First-principles data

HoB₂C₂ (P4/mbm) was studied in r2SCAN+SOC (remark: The undoped crystal's own electrons and holes change the coefficient by 10 μV/K or more up to 10²¹ per cm³ at 300 K, up to 10²¹ at 600 K and up to 10²¹ at 900 K, and the second set's often at heavier doping and lower temperature too. Those values, of which some even have their sign reversed, hang on the overlap, and on giving electrons and holes the same relaxation time. r2SCAN can close a real gap. In the DFT code and without spin-orbit coupling, HSE06 gives these bands no gap), where its ratio of a-axis electrical conductivity to relaxation time at 300 K without doping equals 570 ×10¹⁸ per Ω m s, its ratio of a-axis electrical conductivity to relaxation time at 600 K without doping equals 570 ×10¹⁸ per Ω m s, its ratio of a-axis electrical conductivity to relaxation time at 900 K without doping equals 570 ×10¹⁸ per Ω m s, its c-axis electrical conductivity per relaxation time σ/τ of the undoped material at 300 K equals 580 ×10¹⁸ per Ω m s, its c-axis electrical conductivity per relaxation time σ/τ of the undoped material at 600 K equals 570 ×10¹⁸ per Ω m s and its c-axis electrical conductivity per relaxation time σ/τ of the undoped material at 900 K equals 560 ×10¹⁸ per Ω m s.
Zn₆La₂Ge₃ (P6̄2m) was studied in HSE06+SOC, where its intrinsic conductivity normalised by the relaxation time τ at 300 K equals 48 ×10¹⁸ per Ω m s, its intrinsic conductivity normalised by the relaxation time τ at 600 K equals 50 ×10¹⁸ per Ω m s and its intrinsic conductivity normalised by the relaxation time τ at 900 K equals 56 ×10¹⁸ per Ω m s.
PdCoP (P4/nmm) was studied in r2SCAN+SOC (remark: The undoped crystal's own electrons and holes change the coefficient by 10 μV/K or more up to 10²¹ per cm³ at 300 K, up to 10²¹ at 600 K and up to 10²¹ at 900 K, and the second set's often at heavier doping and lower temperature too. Those values, of which some even have their sign reversed, hang on the overlap, and on giving electrons and holes the same relaxation time. r2SCAN can close a real gap. HSE06 gives these bands no gap), where its ratio of a-axis electrical conductivity to relaxation time at 300 K without doping equals 110 ×10¹⁸ per Ω m s, its ratio of a-axis electrical conductivity to relaxation time at 600 K without doping equals 120 ×10¹⁸ per Ω m s, its ratio of a-axis electrical conductivity to relaxation time at 900 K without doping equals 130 ×10¹⁸ per Ω m s, its c-axis electrical conductivity per relaxation time σ/τ of the undoped material at 300 K equals 130 ×10¹⁸ per Ω m s, its c-axis electrical conductivity per relaxation time σ/τ of the undoped material at 600 K equals 130 ×10¹⁸ per Ω m s and its c-axis electrical conductivity per relaxation time σ/τ of the undoped material at 900 K equals 130 ×10¹⁸ per Ω m s.
CdHgS₂ (P4̄m2) was studied in r2SCAN+SOC (remark: The undoped crystal's own electrons and holes change the coefficient by 10 μV/K or more up to 10¹⁸ per cm³ at 600 K and up to 10¹⁹ at 900 K, and the second set's often at heavier doping and lower temperature too. Those values, of which some even have their sign reversed, hang on the gap, and on giving electrons and holes the same relaxation time. r2SCAN usually makes a gap too narrow. HSE06 gives these bands a gap of 1.22 eV), where its ratio of a-axis electrical conductivity to relaxation time at 600 K without doping equals 0.012 ×10¹⁸ per Ω m s, its ratio of a-axis electrical conductivity to relaxation time at 900 K without doping equals 0.16 ×10¹⁸ per Ω m s, its c-axis electrical conductivity per relaxation time σ/τ of the undoped material at 600 K equals 0.012 ×10¹⁸ per Ω m s and its c-axis electrical conductivity per relaxation time σ/τ of the undoped material at 900 K equals 0.16 ×10¹⁸ per Ω m s.
Within r2SCAN+SOC, SnHgCu₂Te₂S₂ (Fmm2) (remark: The undoped crystal's own electrons and holes change the coefficient by 10 μV/K or more up to 10²⁰ per cm³ at 300 K, up to 10²⁰ at 600 K and up to 10²¹ at 900 K, and the second set's often at heavier doping and lower temperature too. Those values, of which some even have their sign reversed, hang on the overlap, and on giving electrons and holes the same relaxation time. r2SCAN can close a real gap. HSE06 gives these bands a gap of 0.23 eV) is found to have a ratio of a-axis electrical conductivity to relaxation time at 300 K without doping of 6.3 ×10¹⁸ per Ω m s, a ratio of a-axis electrical conductivity to relaxation time at 600 K without doping of 7.9 ×10¹⁸ per Ω m s, a ratio of a-axis electrical conductivity to relaxation time at 900 K without doping of 11 ×10¹⁸ per Ω m s, a b-axis electrical conductivity per relaxation time σ/τ of the undoped material at 300 K of 7.4 ×10¹⁸ per Ω m s, a b-axis electrical conductivity per relaxation time σ/τ of the undoped material at 600 K of 10 ×10¹⁸ per Ω m s and a b-axis electrical conductivity per relaxation time σ/τ of the undoped material at 900 K of 15 ×10¹⁸ per Ω m s.
Within r2SCAN+SOC, BaCdSbF (P4/nmm) (remark: The undoped crystal's own electrons and holes change the coefficient by 10 μV/K or more up to 10¹⁹ per cm³ at 600 K and up to 10¹⁹ at 900 K, and the second set's often at heavier doping and lower temperature too. Those values, of which some even have their sign reversed, hang on the gap, and on giving electrons and holes the same relaxation time. r2SCAN usually makes a gap too narrow. HSE06 gives these bands a gap of 0.65 eV) is found to have an intrinsic conductivity normalised by the relaxation time τ at 300 K of 0.0016 ×10¹⁸ per Ω m s, an intrinsic conductivity normalised by the relaxation time τ at 600 K of 0.15 ×10¹⁸ per Ω m s and an intrinsic conductivity normalised by the relaxation time τ at 900 K of 0.84 ×10¹⁸ per Ω m s.
InSe3 (P1) was studied in HSE06+SOC, where its intrinsic conductivity normalised by the relaxation time τ at 900 K equals 0.0018 ×10¹⁸ per Ω m s.
β1-AlCu₃ was studied in r2SCAN+SOC (remark: The undoped crystal's own electrons and holes change the coefficient by 10 μV/K or more up to 10²¹ per cm³ at 300 K, up to 10²¹ at 600 K and up to 10²¹ at 900 K, and the second set's often at heavier doping and lower temperature too. Those values hang on the overlap, and on giving electrons and holes the same relaxation time. r2SCAN can close a real gap), where its intrinsic conductivity normalised by the relaxation time τ at 300 K equals 1700 ×10¹⁸ per Ω m s, its intrinsic conductivity normalised by the relaxation time τ at 600 K equals 1700 ×10¹⁸ per Ω m s and its intrinsic conductivity normalised by the relaxation time τ at 900 K equals 1700 ×10¹⁸ per Ω m s.
Cu2CdGeSe2S2 (C2) was studied in r2SCAN+SOC (remark: The undoped crystal's own electrons and holes change the coefficient by 10 μV/K or more up to 10¹⁸ per cm³ at 600 K and up to 10¹⁹ at 900 K, and the second set's often at heavier doping and lower temperature too. Those values, of which some even have their sign reversed, hang on the gap, and on giving electrons and holes the same relaxation time. r2SCAN usually makes a gap too narrow. HSE06 gives these bands a gap of 1.18 eV), where its undoped conductivity-to-relaxation-time ratio in the third most conductive principal direction at 300 K equals 0.00031 ×10¹⁸ per Ω m s, its undoped conductivity-to-relaxation-time ratio in the third most conductive principal direction at 600 K equals 0.065 ×10¹⁸ per Ω m s and its undoped conductivity-to-relaxation-time ratio in the third most conductive principal direction at 900 K equals 0.48 ×10¹⁸ per Ω m s.
wurtzite-stannite CZTS was studied in HSE06+SOC, where its ratio of a-axis electrical conductivity to relaxation time at 900 K without doping equals 0.0031 ×10¹⁸ per Ω m s, its b-axis electrical conductivity per relaxation time σ/τ of the undoped material at 900 K equals 0.0022 ×10¹⁸ per Ω m s and its c-axis electrical conductivity per relaxation time σ/τ of the undoped material at 900 K equals 0.0030 ×10¹⁸ per Ω m s.
B20 AlPd was studied in r2SCAN+SOC (remark: The undoped crystal's own electrons and holes change the coefficient by 10 μV/K or more up to 10²¹ per cm³ at 300 K, up to 10²¹ at 600 K and up to 10²¹ at 900 K, and the second set's often at heavier doping and lower temperature too. Those values hang on the overlap, and on giving electrons and holes the same relaxation time. HSE06 gives these bands no gap), where its intrinsic conductivity normalised by the relaxation time τ at 300 K equals 350 ×10¹⁸ per Ω m s, its intrinsic conductivity normalised by the relaxation time τ at 600 K equals 350 ×10¹⁸ per Ω m s and its intrinsic conductivity normalised by the relaxation time τ at 900 K equals 350 ×10¹⁸ per Ω m s.
Within HSE06+SOC, CdMgSi₂As₄ (I4̄) is found to have a ratio of a-axis electrical conductivity to relaxation time at 900 K without doping of 5.8e-05 ×10¹⁸ per Ω m s and a c-axis electrical conductivity per relaxation time σ/τ of the undoped material at 900 K of 4.8e-05 ×10¹⁸ per Ω m s.
SnAg₂Se₃ (Imm2) was studied in r2SCAN+SOC (remark: The undoped crystal's own electrons and holes change the coefficient by 10 μV/K or more up to 10²⁰ per cm³ at 300 K, up to 10²⁰ at 600 K and up to 10²⁰ at 900 K, and the second set's often at heavier doping and lower temperature too. Those values, of which some even have their sign reversed, hang on the overlap, and on giving electrons and holes the same relaxation time. r2SCAN can close a real gap), where its c-axis electrical conductivity per relaxation time σ/τ of the undoped material at 300 K equals 1.8 ×10¹⁸ per Ω m s, its c-axis electrical conductivity per relaxation time σ/τ of the undoped material at 600 K equals 3.9 ×10¹⁸ per Ω m s and its c-axis electrical conductivity per relaxation time σ/τ of the undoped material at 900 K equals 6.3 ×10¹⁸ per Ω m s.
Within HSE06+SOC, Ge3TeSe2 (P3m1) is found to have a ratio of a-axis electrical conductivity to relaxation time at 300 K without doping of 8.9e-05 ×10¹⁸ per Ω m s, a ratio of a-axis electrical conductivity to relaxation time at 600 K without doping of 0.047 ×10¹⁸ per Ω m s, a ratio of a-axis electrical conductivity to relaxation time at 900 K without doping of 0.50 ×10¹⁸ per Ω m s, a c-axis electrical conductivity per relaxation time σ/τ of the undoped material at 300 K of 9.9e-05 ×10¹⁸ per Ω m s, a c-axis electrical conductivity per relaxation time σ/τ of the undoped material at 600 K of 0.051 ×10¹⁸ per Ω m s and a c-axis electrical conductivity per relaxation time σ/τ of the undoped material at 900 K of 0.52 ×10¹⁸ per Ω m s.
Bi₂MgSr₂ (Cmc2₁) was studied in HSE06+SOC, where its intrinsic conductivity normalised by the relaxation time τ at 300 K equals 8.2e-05 ×10¹⁸ per Ω m s, its intrinsic conductivity normalised by the relaxation time τ at 600 K equals 0.022 ×10¹⁸ per Ω m s and its intrinsic conductivity normalised by the relaxation time τ at 900 K equals 0.20 ×10¹⁸ per Ω m s.
Within r2SCAN+SOC, chalcopyrite SnBeAs₂ (remark: The undoped crystal's own electrons and holes change the coefficient by 10 μV/K or more up to 10¹⁸ per cm³ at 900 K, and the second set's often at heavier doping and lower temperature too. Those values hang on the gap, and on giving electrons and holes the same relaxation time. r2SCAN usually makes a gap too narrow. HSE06 gives these bands a gap of 1.22 eV) is found to have a ratio of a-axis electrical conductivity to relaxation time at 600 K without doping of 0.0011 ×10¹⁸ per Ω m s, a ratio of a-axis electrical conductivity to relaxation time at 900 K without doping of 0.041 ×10¹⁸ per Ω m s, a c-axis electrical conductivity per relaxation time σ/τ of the undoped material at 600 K of 0.00051 ×10¹⁸ per Ω m s and a c-axis electrical conductivity per relaxation time σ/τ of the undoped material at 900 K of 0.020 ×10¹⁸ per Ω m s.
sodium silicide (NaSi) (C2/c) was studied in HSE06+SOC, where its σ/τ in the direction of maximum conductivity at zero doping and T = 900 K equals 0.00091 ×10¹⁸ per Ω m s, its second-highest principal conductivity over scattering time at 900 K without doping equals 0.00059 ×10¹⁸ per Ω m s and its undoped conductivity-to-relaxation-time ratio in the third most conductive principal direction at 900 K equals 0.00030 ×10¹⁸ per Ω m s.
Within r2SCAN+SOC, SnAg₂Te₂S (Cmc2₁) (remark: The undoped crystal's own electrons and holes change the coefficient by 10 μV/K or more up to 10¹⁹ per cm³ at 300 K, up to 10²⁰ at 600 K and up to 10²⁰ at 900 K, and the second set's often at heavier doping and lower temperature too. Those values, of which some even have their sign reversed, hang on the gap, and on giving electrons and holes the same relaxation time. r2SCAN usually makes a gap too narrow. HSE06 gives these bands a gap of 0.52 eV) is found to have a c-axis electrical conductivity per relaxation time σ/τ of the undoped material at 300 K of 0.19 ×10¹⁸ per Ω m s, a c-axis electrical conductivity per relaxation time σ/τ of the undoped material at 600 K of 1.4 ×10¹⁸ per Ω m s and a c-axis electrical conductivity per relaxation time σ/τ of the undoped material at 900 K of 3.0 ×10¹⁸ per Ω m s.
PdBi₂CaO₆ (R3) was studied in r2SCAN+SOC (remark: The undoped crystal's own electrons and holes change the coefficient by 10 μV/K or more up to 10¹⁸ per cm³ at 900 K, and the second set's often at heavier doping and lower temperature too. Those values hang on the gap, and on giving electrons and holes the same relaxation time. r2SCAN usually makes a gap too narrow. HSE06 gives these bands a gap of 2.23 eV), where its ratio of a-axis electrical conductivity to relaxation time at 600 K without doping equals 3e-05 ×10¹⁸ per Ω m s, its ratio of a-axis electrical conductivity to relaxation time at 900 K without doping equals 0.0037 ×10¹⁸ per Ω m s, its c-axis electrical conductivity per relaxation time σ/τ of the undoped material at 600 K equals 3e-05 ×10¹⁸ per Ω m s and its c-axis electrical conductivity per relaxation time σ/τ of the undoped material at 900 K equals 0.0035 ×10¹⁸ per Ω m s.
Within r2SCAN+SOC, Cu2InGaTe2Se2 (C2) (remark: The undoped crystal's own electrons and holes change the coefficient by 10 μV/K or more up to 10¹⁹ per cm³ at 600 K and up to 10¹⁹ at 900 K, and the second set's often at heavier doping and lower temperature too. Those values, of which some even have their sign reversed, hang on the gap, and on giving electrons and holes the same relaxation time. r2SCAN usually makes a gap too narrow. HSE06 gives these bands a gap of 0.84 eV) is found to have a σ/τ in the direction of maximum conductivity at zero doping and T = 300 K of 0.0059 ×10¹⁸ per Ω m s, a σ/τ in the direction of maximum conductivity at zero doping and T = 600 K of 0.21 ×10¹⁸ per Ω m s, a σ/τ in the direction of maximum conductivity at zero doping and T = 900 K of 0.86 ×10¹⁸ per Ω m s, a second-highest principal conductivity over scattering time at 300 K without doping of 0.0048 ×10¹⁸ per Ω m s, a second-highest principal conductivity over scattering time at 600 K without doping of 0.18 ×10¹⁸ per Ω m s and a second-highest principal conductivity over scattering time at 900 K without doping of 0.74 ×10¹⁸ per Ω m s.
AgBa₂SbO₆ (I4/m) was studied in r2SCAN+SOC (remark: The undoped crystal's own electrons and holes change the coefficient by 10 μV/K or more up to 10¹⁸ per cm³ at 600 K and up to 10²⁰ at 900 K, and the second set's often at heavier doping and lower temperature too. Those values, of which some even have their sign reversed, hang on the gap, and on giving electrons and holes the same relaxation time. r2SCAN usually makes a gap too narrow. HSE06 gives these bands a gap of 1.86 eV), where its ratio of a-axis electrical conductivity to relaxation time at 600 K without doping equals 0.0027 ×10¹⁸ per Ω m s, its ratio of a-axis electrical conductivity to relaxation time at 900 K without doping equals 0.10 ×10¹⁸ per Ω m s, its c-axis electrical conductivity per relaxation time σ/τ of the undoped material at 600 K equals 0.0019 ×10¹⁸ per Ω m s and its c-axis electrical conductivity per relaxation time σ/τ of the undoped material at 900 K equals 0.053 ×10¹⁸ per Ω m s.
Within r2SCAN+SOC, Ba₃SbBO₃ (P6₃/mmc) is found to have a ratio of a-axis electrical conductivity to relaxation time at 900 K without doping of 7.2e-05 ×10¹⁸ per Ω m s.
Sn₂ZnBeAs₄ (I4̄2m) was studied in r2SCAN+SOC (remark: The undoped crystal's own electrons and holes change the coefficient by 10 μV/K or more up to 10¹⁸ per cm³ at 600 K and up to 10¹⁹ at 900 K, and the second set's often at heavier doping and lower temperature too. Those values, of which some even have their sign reversed, hang on the gap, and on giving electrons and holes the same relaxation time. r2SCAN usually makes a gap too narrow. HSE06 gives these bands a gap of 0.73 eV), where its ratio of a-axis electrical conductivity to relaxation time at 300 K without doping equals 0.00064 ×10¹⁸ per Ω m s, its ratio of a-axis electrical conductivity to relaxation time at 600 K without doping equals 0.079 ×10¹⁸ per Ω m s, its ratio of a-axis electrical conductivity to relaxation time at 900 K without doping equals 0.57 ×10¹⁸ per Ω m s, its c-axis electrical conductivity per relaxation time σ/τ of the undoped material at 300 K equals 0.00050 ×10¹⁸ per Ω m s, its c-axis electrical conductivity per relaxation time σ/τ of the undoped material at 600 K equals 0.068 ×10¹⁸ per Ω m s and its c-axis electrical conductivity per relaxation time σ/τ of the undoped material at 900 K equals 0.49 ×10¹⁸ per Ω m s.
Within HSE06+SOC, Mg₂BaLi₂Si₂ (R3̄m) is found to have a ratio of a-axis electrical conductivity to relaxation time at 300 K without doping of 2.1 ×10¹⁸ per Ω m s, a ratio of a-axis electrical conductivity to relaxation time at 600 K without doping of 6.3 ×10¹⁸ per Ω m s, a ratio of a-axis electrical conductivity to relaxation time at 900 K without doping of 12 ×10¹⁸ per Ω m s, a c-axis electrical conductivity per relaxation time σ/τ of the undoped material at 300 K of 2.1 ×10¹⁸ per Ω m s, a c-axis electrical conductivity per relaxation time σ/τ of the undoped material at 600 K of 6.1 ×10¹⁸ per Ω m s and a c-axis electrical conductivity per relaxation time σ/τ of the undoped material at 900 K of 11 ×10¹⁸ per Ω m s.
Ag2CdSiTe4 (I-42m) was studied in HSE06+SOC, where its ratio of a-axis electrical conductivity to relaxation time at 600 K without doping equals 0.00037 ×10¹⁸ per Ω m s, its ratio of a-axis electrical conductivity to relaxation time at 900 K without doping equals 0.014 ×10¹⁸ per Ω m s, its c-axis electrical conductivity per relaxation time σ/τ of the undoped material at 600 K equals 0.00034 ×10¹⁸ per Ω m s and its c-axis electrical conductivity per relaxation time σ/τ of the undoped material at 900 K equals 0.012 ×10¹⁸ per Ω m s.
Ca₃SrGe₂ (Pmc2₁) was studied in HSE06+SOC, where its ratio of a-axis electrical conductivity to relaxation time at 600 K without doping equals 0.0029 ×10¹⁸ per Ω m s, its ratio of a-axis electrical conductivity to relaxation time at 900 K without doping equals 0.074 ×10¹⁸ per Ω m s, its b-axis electrical conductivity per relaxation time σ/τ of the undoped material at 600 K equals 0.00077 ×10¹⁸ per Ω m s, its b-axis electrical conductivity per relaxation time σ/τ of the undoped material at 900 K equals 0.021 ×10¹⁸ per Ω m s, its c-axis electrical conductivity per relaxation time σ/τ of the undoped material at 600 K equals 0.0022 ×10¹⁸ per Ω m s and its c-axis electrical conductivity per relaxation time σ/τ of the undoped material at 900 K equals 0.050 ×10¹⁸ per Ω m s.
GaMg₂CuSe₄ (I4̄2m) was studied in r2SCAN+SOC, where its ratio of a-axis electrical conductivity to relaxation time at 900 K without doping equals 0.0018 ×10¹⁸ per Ω m s and its c-axis electrical conductivity per relaxation time σ/τ of the undoped material at 900 K equals 0.0016 ×10¹⁸ per Ω m s.
Within r2SCAN+SOC, BiMgCa₂N (P4/mmm) (remark: The undoped crystal's own electrons and holes change the coefficient by 10 μV/K or more up to 10²⁰ per cm³ at 300 K, up to 10²⁰ at 600 K and up to 10²⁰ at 900 K, and the second set's often at heavier doping and lower temperature too. Those values hang on the overlap, and on giving electrons and holes the same relaxation time. r2SCAN can close a real gap. HSE06 gives these bands no gap) is found to have an intrinsic conductivity normalised by the relaxation time τ at 300 K of 6.1 ×10¹⁸ per Ω m s, an intrinsic conductivity normalised by the relaxation time τ at 600 K of 7.9 ×10¹⁸ per Ω m s and an intrinsic conductivity normalised by the relaxation time τ at 900 K of 10 ×10¹⁸ per Ω m s.
Hf2ZrPt4Sb4 (I-42m) was studied in r2SCAN+SOC (remark: The undoped crystal's own electrons and holes change the coefficient by 10 μV/K or more up to 10¹⁸ per cm³ at 900 K, and the second set's often at heavier doping and lower temperature too. Those values hang on the gap, and on giving electrons and holes the same relaxation time. HSE06 gives these bands a gap of 1.33 eV), where its ratio of a-axis electrical conductivity to relaxation time at 600 K without doping equals 0.00011 ×10¹⁸ per Ω m s, its ratio of a-axis electrical conductivity to relaxation time at 900 K without doping equals 0.0093 ×10¹⁸ per Ω m s, its c-axis electrical conductivity per relaxation time σ/τ of the undoped material at 600 K equals 0.00010 ×10¹⁸ per Ω m s and its c-axis electrical conductivity per relaxation time σ/τ of the undoped material at 900 K equals 0.0086 ×10¹⁸ per Ω m s.
In₃Cs₂ (I4/mmm) was studied in r2SCAN+SOC (remark: The undoped crystal's own electrons and holes change the coefficient by 10 μV/K or more up to 10²⁰ per cm³ at 300 K, up to 10²⁰ at 600 K and up to 10²⁰ at 900 K, and the second set's often at heavier doping and lower temperature too. Those values, of which some even have their sign reversed, hang on the overlap, and on giving electrons and holes the same relaxation time. r2SCAN can close a real gap. HSE06 gives these bands a gap of 0.16 eV), where its intrinsic conductivity normalised by the relaxation time τ at 300 K equals 3.6 ×10¹⁸ per Ω m s, its intrinsic conductivity normalised by the relaxation time τ at 600 K equals 6.9 ×10¹⁸ per Ω m s and its intrinsic conductivity normalised by the relaxation time τ at 900 K equals 10 ×10¹⁸ per Ω m s.
TiY₄O₄Se₄ (C2/m) was studied in r2SCAN+SOC (remark: The undoped crystal's own electrons and holes change the coefficient by 10 μV/K or more up to 10¹⁸ per cm³ at 600 K and up to 10²⁰ at 900 K, and the second set's often at heavier doping and lower temperature too. Those values, of which some even have their sign reversed, hang on the gap, and on giving electrons and holes the same relaxation time. r2SCAN usually makes a gap too narrow. HSE06 gives these bands a gap of 1.18 eV), where its undoped conductivity-to-relaxation-time ratio in the third most conductive principal direction at 300 K equals 2e-06 ×10¹⁸ per Ω m s, its undoped conductivity-to-relaxation-time ratio in the third most conductive principal direction at 600 K equals 0.0029 ×10¹⁸ per Ω m s and its undoped conductivity-to-relaxation-time ratio in the third most conductive principal direction at 900 K equals 0.034 ×10¹⁸ per Ω m s.
Within r2SCAN+SOC, InSeS (P2₁/c) is found to have an intrinsic conductivity normalised by the relaxation time τ at 900 K of 0.00055 ×10¹⁸ per Ω m s.